* Pt2Te2Se in R-3m: r2SCAN+rVV10 energy above the convex hull 23 meV/atom, E$_{coh}$ per atom 4.39 eV per atom, DOS at the Fermi level 0.27 per eV per atom, bare Sommerfeld coefficient 3.15 mJ/(mol K²), calculated density 10.55 g/cm^3, formation energy E$_{f}$ calculated with spin–orbit coupling (SOC) -0.373 eV per atom
* LaYPt$_{2}$Ge$_{4}$ in Immm: DFT-r2SCAN energy above the convex hull 0.0 meV/atom, E$_{coh}$ per atom 5.36 eV per atom, DOS at the Fermi level 0.31 per eV per atom, bare Sommerfeld coefficient 5.76 mJ/(mol K²), calculated density 9.42 g/cm^3, formation energy E$_{f}$ calculated with spin–orbit coupling (SOC) -0.992 eV per atom
* Ti$_{6}$Nb$_{2}$Al in C2/m: DFT-r2SCAN energy above the convex hull 75 meV/atom, E$_{coh}$ per atom 5.01 eV per atom, DOS at the Fermi level 0.99 per eV per atom, bare Sommerfeld coefficient 20.97 mJ/(mol K²), calculated density 5.37 g/cm^3
* TaCo4Zn3 in I4/mmm: DFT-r2SCAN energy above the convex hull 67 meV/atom, E$_{coh}$ per atom 3.98 eV per atom, DOS at the Fermi level 0.37 per eV per atom, bare Sommerfeld coefficient 6.88 mJ/(mol K²), calculated density 10.29 g/cm^3, formation energy E$_{f}$ calculated with spin–orbit coupling (SOC) -0.072 eV per atom
* As in Im-3m: DFT-r2SCAN energy above the convex hull 623 meV/atom, E$_{coh}$ per atom 2.25 eV per atom, DOS at the Fermi level 0.52 per eV per atom, bare Sommerfeld coefficient 1.21 mJ/(mol K²), calculated density 6.62 g/cm^3 [experimental value: As (A7, R-3m): density 5.72 g/cm³ (298 K); As (R-3m): cohesive energy 302.5 kJ/mol, or 3.135 eV per atom, Sommerfeld coefficient 0.19 mJ/(mol K²) (crystalline)]
* MgTaPt$_{2}$ in P4/mmm: DFT-r2SCAN energy above the convex hull 0.0 meV/atom, E$_{coh}$ per atom 6.06 eV per atom, DOS at the Fermi level 0.34 per eV per atom, bare Sommerfeld coefficient 3.16 mJ/(mol K²), calculated density 15.62 g/cm^3, formation energy E$_{f}$ calculated with spin–orbit coupling (SOC) -0.780 eV per atom
* ScTaB$_{4}$ in P6/mmm: DFT-r2SCAN energy above the convex hull 11 meV/atom, E$_{coh}$ per atom 7.06 eV per atom, DOS at the Fermi level 0.13 per eV per atom, bare Sommerfeld coefficient 1.92 mJ/(mol K²), calculated density 7.89 g/cm^3, formation energy E$_{f}$ calculated with spin–orbit coupling (SOC) -0.935 eV per atom
* TaNiRh in P6$_{3}$/mmc: DFT-r2SCAN energy above the convex hull 41 meV/atom, E$_{coh}$ per atom 6.45 eV per atom, DOS at the Fermi level 0.30 per eV per atom, bare Sommerfeld coefficient 2.16 mJ/(mol K²), calculated density 13.73 g/cm^3, formation energy E$_{f}$ calculated with spin–orbit coupling (SOC) -0.445 eV per atom
* TiVFeRu in P4mm: DFT-r2SCAN energy above the convex hull 124 meV/atom, E$_{coh}$ per atom 5.43 eV per atom, DOS at the Fermi level 0.68 per eV per atom, bare Sommerfeld coefficient 6.40 mJ/(mol K²), calculated density 7.95 g/cm^3
* ScNi9Sb2 in P4/mmm: DFT-r2SCAN energy above the convex hull 92 meV/atom, E$_{coh}$ per atom 4.45 eV per atom, DOS at the Fermi level 0.36 per eV per atom, bare Sommerfeld coefficient 10.3 mJ/(mol K²), calculated density 9.05 g/cm^3, formation energy E$_{f}$ calculated with spin–orbit coupling (SOC) -0.195 eV per atom
* BaPdAgSb$_{2}$ in P4/nmm: r2SCAN+rVV10 energy above the convex hull 82 meV/atom, E$_{coh}$ per atom 3.77 eV per atom, DOS at the Fermi level 0.41 per eV per atom, bare Sommerfeld coefficient 4.80 mJ/(mol K²), calculated density 7.73 g/cm^3, formation energy E$_{f}$ calculated with spin–orbit coupling (SOC) -0.680 eV per atom
* La$_{2}$Ru$_{2}$Al in C2/c: DFT-r2SCAN energy above the convex hull 42 meV/atom, E$_{coh}$ per atom 5.24 eV per atom, DOS at the Fermi level 0.39 per eV per atom, bare Sommerfeld coefficient 4.60 mJ/(mol K²), calculated density 7.56 g/cm^3